Computed values

| crystal | symmetry | system | method | remark | result |
|---|---|---|---|---|---|
| La6WO12 | R-3 | Co on W's site | DD-RSH-CAM | - | transition level above valence band (+2/+1) 1.52 eV; transition level below conduction band (+2/+1) 4.16 eV; transition level above valence band (+1/-3) 1.84 eV; transition level below conduction band (+1/-3) 3.84 eV; transition level above valence band (-3/-4) 3.27 eV; transition level below conduction band (-3/-4) 2.41 eV |
| Ba3In2O6 | I4/mmm | H interstitial | HSE06 | - | transition level above valence band (+1/-1) 1.98 eV; transition level below conduction band (+1/-1) 0.12 eV |
| ordered CdTe0.75S0.25 | Pmn21 | S on the Cd site, Wyckoff position 2a (0, 0.83, 0.46) | DD-RSH-CAM | - | transition level above valence band (+2/+1) 0.02 eV; transition level below conduction band (+2/+1) 2.03 eV; transition level above valence band (+1/0) 0.48 eV; transition level below conduction band (+1/0) 1.57 eV; transition level above valence band (0/-2) 1.40 eV; transition level below conduction band (0/-2) 0.65 eV |
| tellurite (tellurium dioxide) | - | Sb on the Te site | r2SCAN+rVV10 with HSE06 band edges | - | transition level above valence band (0/-1) 1.18 eV; transition level below conduction band (0/-1) 2.11 eV |
| Cu2AlBS4 | I-4 | Mg on the Al site | r2SCAN with HSE06 band edges | - | transition level above valence band (0/-1) 0.15 eV; transition level below conduction band (0/-1) 2.85 eV |
| monocalcium aluminate-II | - | native Al interstitial | DD-RSH-CAM | - | transition level above valence band (+3/+1) 6.31 eV; transition level below conduction band (+3/+1) 2.23 eV |
| Cu2O | Pn-3m | Cl on O's site next to Zn on Cu's site | HSE06 | the host may rearrange around Cl_O–Zn_Cu(-1); the host may rearrange around Cl_O–Zn_Cu(-2) | transition level above valence band (-1/-2) 1.99 eV; transition level below conduction band (-1/-2) 0.04 eV |